First-principles data

radium europium tantalum oxide Ra₃EuTa₂O₉ in P-3m1 | hybrid DFT (HSE06) | calculated bandgap energy: 1.0 eV
gadolinium yttrium vanadium oxide GdYV₂O₈ in I-4m2 | DFT (r2SCAN) | calculated bandgap energy: 3.3 eV
silver cadmium gallium oxide AgCd₂GaO₄ in I-42m | hybrid DFT (HSE06) | calculated bandgap energy: 1.1 eV
Pd-Sn compound Pd₈Sn in I4/mmm, (1 1 0) face, 5.9-Å-thick slab | hybrid DFT (HSE06) | calculated bandgap energy: 0.0 eV